First-principles data

Calculations on melt-quenched amorphous FeZrSiB (atomic ratio Fe:Zr:Si:B = 62:10:20:8) with r2SCAN meta-GGA (remark: a learned potential made the glass) yield a S_vib(300 K) of 3.22 k_B per atom and a phonon zero-point energy of 44.2 meV atom⁻¹. Calculations on Ti2MnPt9 (P4/mmm) with r2SCAN meta-GGA yield a hull distance of 0.0 meV atom⁻¹, an E_coh of 6.12 eV per atom, a DOS at the Fermi level of 0.58 per eV per atom, a bare electronic specific heat coefficient γ of 16.3 mJ/(mol K²), a mass per unit volume of 17.55 g/cm^3 and a ΔEf with SOC of -0.791 eV per atom.